First-principles data

compound & space group & method & calculated energy band gap [eV] \\
\hline
Fe2SbCl8 & C2/m & DFT-HSE06 & 0.40 \\